DFT results

Li2MnSnS4 (Pc)
functional: r2SCAN meta-GGA
net moment per formula unit: 0.00 μB

Ra2ScAlO5 (Imma)
functional: r2SCAN meta-GGA
net moment per formula unit: 0.00 μB

ScHf2TaC4 (R-3m)
functional: r2SCAN meta-GGA
remark: the magnetic order is undecided
net moment per formula unit: 0.13 μB

Na2PbCl4 (I4/mmm)
functional: r2SCAN meta-GGA
net moment per formula unit: 0.00 μB

RuCrO4 (Cmmm)
functional: DFT (PBEsol)
net moment per formula unit: 1.99 μB

Ba3Gd2O7 (I4/mmm)
functional: r2SCAN meta-GGA
net moment per formula unit: 12.0 μB

W2SeS3 (P63/mmc)
functional: r2SCAN+D4
net moment per formula unit: 0.00 μB

LiNiMn2F7 (P-1)
functional: r2SCAN+U
net moment per formula unit: 8.00 μB

NaAl3Ge (P4/nmm)
functional: r2SCAN+rVV10
net moment per formula unit: 0.00 μB

Na4AuFeO5 (Cmcm)
functional: r2SCAN meta-GGA
net moment per formula unit: 0.00 μB

V2Pt3 (I4/mmm)
functional: DFT (PBEsol)
net moment per formula unit: 0.00 μB

Mg2Ni9O13 (Cm)
functional: r2SCAN meta-GGA
remark: the magnetic order is undecided
net moment per formula unit: 0.07 μB